crystal  symmetry  case  functional  remark  result
TlBa₃US₆  #167  -  r²SCAN+rVV10  -  absolute local spin moment on U including SOC 1.08 μB
Mg₃Zn₄Te₇  #160  -  r2SCAN  -  cell volume per atom 30.7 Å³ per atom
Fr₂LiInCl₆  #225  Si_In, 1 in every 4 substituted  r²SCAN+D4  -  net spin magnetisation per cell 1 μB; maximum local spin moment 0.367 μB
Ag₆TaF₁₂  #148  -  r2SCAN  metallic, and in good metals electrons carry most of the heat  bulk/shear modulus ratio 9.73; P-wave velocity VP 2.94 km s⁻¹; transverse elastic wave velocity vt 0.88 km s⁻¹; mean sound speed 1.01 km s⁻¹; ΘD 119 K; theoretical minimum κL 0.41 W/m·K
YZr2Te3  Pmm2  -  r²SCAN+rVV10  -  ρ 7.06 g/cm³; decomposition energy ΔEd (compound minus competing phases) 58 meV/atom; cohesive energy of the solid 5.18 eV atom⁻¹; D(EF) 0.25 per eV per atom
scheelite-type NaTcO₄  -  for T = 300 K  r2SCAN  -  lattice thermal conductivity (kL) 0.89 W/m·K; lattice thermal conductivity including grain-boundary scattering (100 nm grains) 0.85 W/m·K; lattice thermal diffusivity αL 0.39 mm²/s; volumetric specific heat at constant volume 2.30 MJ/(m³ K)
Rb₂LaNb₂O₇  #63  -  r2SCAN  -  ρ 5.54 g/cm³; decomposition energy ΔEd (compound minus competing phases) -25 meV/atom; cohesive energy of the solid 6.10 eV atom⁻¹; D(EF) 0.10 per eV per atom
AcPuZrO₆  #163  -  r2SCAN  -  electron effective mass mn* (density of states) 26 mₑ; electron effective density of states (Nc) at 300 K 3.4e+21 cm^-3; energy separation to the next conduction band of the same spin 0.00 eV; mh* 21 mₑ; hole DOS effective mass 12 mₑ; 300 K effective density of valence-band states NV 1e+21 cm^-3
bilayer PtTe₂  -  -  r²SCAN+rVV10  -  normal interface stiffness (Knn) 91.4 GPa/nm; tangential stiffness 64.1 GPa/nm; gap between the layers' outermost nuclei 2.61 Å
IrCu₃Al₆  -  (112̄0)-cut slab, ≈8 Å thick, Al → Ga substitution at the outermost Al sites  WC  -  density of states within about 0.2 eV of the Fermi energy 0.273 states/eV per atom
Ti₂SnN  #166  -  mBEEF  -  density of states within about 0.2 eV of the Fermi energy 0.724 states/eV per atom; average band velocity magnitude at EF 3.803 10⁵ m/s
ordered Ba₂.₅Sr₂.₅In  #12  -  r2SCAN  -  spontaneous magnetization 0.011 T; degree of spin polarisation at the Fermi energy 20 %
Co3NiCu2In2  Fmmm  -  PET-OMat-S (machine-learned potential)  -  formation enthalpy 0.15 eV atom⁻¹
Bi₂CuSbO₆  #14  V_O, crystallographic site 4e, x/a = 0.33, y/b = 0.72, z/c = 0.44  r²SCAN with HSE06 band edges  further charges may be stable  (2+/0) defect level above the top of the valence band 1.13 eV; (2+/0) defect level below the bottom of the conduction band 1.74 eV
Rb₂LiDyBr₆  #225  -  r²SCAN+rVV10  4f levels left out  E_hull 11 meV/atom; ρ 4.27 g/cm³
NbIr₂Te₆  #12  -  r²SCAN+rVV10  -  electric field gradient Vzz at Nb -6.73 ×10²¹ V/m²; electric field gradient asymmetry η at the niobium nucleus 0.80; magnitude of CQ(Nb) 52.1 MHz; highest Nb NQR frequency 8.21 MHz